First-principles data

Crystal; Space group; Functional; Birefringence; Refractive index
ordered ZnTe0.75S0.25; Pmn21; r2SCANh, of the electrons alone, at long wavelengths; 0.029; 2.609